Simulation summary

ScFeRh2 in No. 225 by DFT (r2SCAN) -> unit cell volume 237.6 Å³, number of formula units Z 4, volume per atom 14.85 Å³
BeSn2Si2O7 in No. 113 by DFT (r2SCAN) -> unit cell volume 366.0 Å³, number of atoms in the cell 24
BaSb2P in C2/m by DFT (r2SCAN) -> volume of the conventional unit cell (Z = 4) 522.8 Å³
V3Cu in No. 223 by DFT (LDA) (remark: doubtful) -> conventional cell volume 97.82 Å³, number of formula units Z 2
ordered Cd0.5Zn0.5S0.5Se0.5 in No. 25 by DFT-PBE -> cell volume (4 atoms) 98.88 Å³
ZnZrRuRh in F-43m by r2SCAN-L -> conventional cell volume (16 atoms) 249.4 Å³, volume per atom 15.59 Å³
MoC in Immm by DFT (r2SCAN) -> unit cell volume 665.0 Å³, number of atoms in the cell 64, volume per atom 10.39 Å³
CdP2O6 in I4122 by DFT-PBE -> unit cell volume (Z = 4) 1161 Å³
LaTaO2F4 in No. 11 by r2SCAN+rVV10 -> unit cell volume 220.6 Å³, number of atoms in the cell 16
Ni6Ge2Si in No. 189 by DFT (r2SCAN) -> volume of the unit cell (9 atoms) 103.9 Å³
Fr4K2I5Br in C2/m by DFT-PBEsol -> unit cell volume 1240 Å³, number of formula units Z 2, volume per atom 51.67 Å³
Rh2ZnIn in Fm-3m by DFT (r2SCAN) -> volume of the unit cell (16 atoms) 238.4 Å³, volume per atom 14.90 Å³
Ca3SnO in No. 194 by hybrid DFT (HSE06) -> cell volume 233.0 Å³, number of formula units Z 2
Nb2AlC MAX phase by PET-OMAD-S (machine-learned potential) -> volume of the unit cell 114.7 Å³, number of atoms in the cell 8
ThAuSi in No. 187 by r2SCAN+rVV10 -> volume of the conventional unit cell 66.15 Å³, number of atoms in the cell 3
BaSI in No. 71 by DFT (r2SCAN) -> cell volume V 478.7 Å³, number of atoms in the cell 12